First-principles data

r2SCAN+rVV10 run on RuO₂ (110) contact to 1L BiOI finished: unrelaxed work of separation = 0.415 J/m², spacing = 2.353 Å, work function of the contact = 5.489 eV, change of vacuum level on adding the sheet = -0.442 eV
r2SCAN+rVV10 run on Mg (101̄0) contact to 1L TiS₃ (remark: the sheet didn't stay whole) finished: unrelaxed work of separation = 4.32 J/m², spacing = 1.22 Å, work function of the contact = 3.73 eV, change of vacuum level on adding the sheet = 1.08 eV
r2SCAN+rVV10 run on monolayer PtSe2 on Ga(010) finished: unrelaxed work of separation = 0.878 J/m², spacing = 2.378 Å, work function of the contact = 4.865 eV, change of vacuum level on adding the sheet = -0.020 eV
r2SCAN+rVV10 run on Ti₃C₂Cl₂ contact to 1L BiOI finished: unrelaxed work of separation = 0.230 J/m², spacing = 3.486 Å, work function of the contact = 4.519 eV, change of vacuum level on adding the sheet = 0.140 eV
r2SCAN+rVV10 run on IrO₂ (110) contact to 1L GaTe finished: unrelaxed work of separation = 0.634 J/m², spacing = 2.11 Å, work function of the contact = 5.99 eV, change of vacuum level on adding the sheet = -1.24 eV
r2SCAN+rVV10 run on Sb (0001) contact to 1L MoSSe (S side down) finished: unrelaxed work of separation = 0.265 J/m², spacing = 3.38 Å, work function of the contact = 4.21 eV, change of vacuum level on adding the sheet = -0.351 eV
r2SCAN+rVV10 run on CoSi₂ (111) contact to 1L phosphorene (remark: the sheet didn't stay whole) finished: unrelaxed work of separation = 1.49 J/m², spacing = 2.19 Å, work function of the contact = 5.30 eV, change of vacuum level on adding the sheet = -0.535 eV
r2SCAN+rVV10 run on monolayer antimonene on Ti(10-11) (remark: the sheet didn't stay whole) finished: unrelaxed work of separation = 3.714 J/m², spacing = 1.967 Å, work function of the contact = 4.137 eV, change of vacuum level on adding the sheet = 0.092 eV